formula, space group, system, functional, remark, result
tetragonal Hf3 In2 Ru1, "P4/mmm, tetragonal", -, vdW-DF2, -, mean density of states in a window of roughly ±0.2 eV centred on EF 0.796 states/eV per atom
tetragonal Ag1 Mg1 Sn2 Sr1(100) slab, "I-4m2, tetragonal", slab thickness = 6.9 Å, PET-OMAD-S (machine-learned potential), -, surface energy 0.76 J/m2
tetragonal S1 Sr3 Te2, "I4/mmm, tetragonal", "I-for-Te substitution, in the growth environment that most promotes this defect", r²SCAN+rVV10 with HSE06 band edges, further charges may be stable, formation energy at the VBM for charge state +1 -2.44 eV; formation energy at the VBM for charge state 0 0.03 eV
Al4AsSb3, Pmm2, -, DFT-PBEsol, -, frequency of the lowest Γ-point optical mode (negative values denote imaginary frequencies) 58.20 cm⁻¹
tetragonal Al4 Co2 Mn1, "P4/mmm, tetragonal", -, DFT-r2SCAN, -, density 4.98 g/cm3; signed distance to the hull of all other phases (positive above) 67 meV per atom; E_coh per atom 4.23 eV atom⁻¹; electronic density of states at the Fermi level N(EF) 0.39 per eV per atom
cubic Mo2 Nb1 Ti1, "Fm-3m, cubic", -, DFT-r2SCAN, -, ε2^inter(3 eV) 20; ε2^inter(5 eV) 16
triclinic cobalt pyroborate (Co2B2O5), "P-1, triclinic", "(10-1) face, outermost layer O, subsurface CoB, from the bulk band edges", DFT-HSE06, -, surface ionization potential 6.57 eV
monoclinic S2 Sn1 Sr1(001) slab, "P2_1/c, monoclinic", "outermost layer S, subsurface Sn", r²SCAN+rVV10, -, surface energy 0.54 J/m2
tetragonal Ni1 Ti2, "I4/mmm, tetragonal", under biaxial strain of +1.2% in the (001) plane, PET-OMAD-S (machine-learned potential), -, E_strain 2.018 meV per atom; direction-averaged in-plane stress σip (positive for tension) 2.001 GPa
AgCuIn2Se4, I-4, "(101) surface, ending in Cu over Se and Ag, from the bulk band edges", DFT-HSE06, -, surface ionization potential 5.78 eV
TlCeP2S7, P21/c, -, r²SCAN+rVV10, -, 3p orbital population per P atom (occupied states) 2.8; 3p orbital population per S atom (occupied states) 4.5; centroid of the occupied S 3p PDOS (E_VBM = 0) -3.50 eV
spinel Y2MgSe4, -, native Y interstitial, r²SCAN+rVV10 with HSE06 band edges, further charges may be stable, number of unpaired electrons per defect of charge +3 0.00; number of unpaired electrons per defect of charge +2 1
trigonal Ir1 Ru3, "P3m1, trigonal", under biaxial strain of -2.4% in the (0001) plane, DFT-PBEsol, -, volume per atom 13.0 A^3/atom
Sn2GeSi3C2, Pmm2, -, WC, -, mean density of states in a window of roughly ±0.4 eV centred on EF 0.271 states/eV per atom
orthorhombic Ag1 Ga2 Sn1 Sr1, "Imm2, orthorhombic", -, DFT-r2SCAN, -, electric field gradient Vzz at Sr 1.73 ×10²¹ V/m²; Sr quadrupolar asymmetry parameter ηQ 0.29; modulus of the strontium nuclear quadrupole coupling e²Qq/h 12.8 MHz; highest ν_NQR(Sr) 2.11 MHz; electric field gradient Vzz at Ag -5.43 ×10²¹ V/m²; Ag quadrupolar asymmetry parameter ηQ 0.01
P4S3I2, P-1, -, DFT-HSE06, -, calculated Eg (direct) 2.89 eV; calculated E_gap with SO coupling 2.85 eV; calculated smallest direct gap including spin–orbit coupling (SOC) 2.85 eV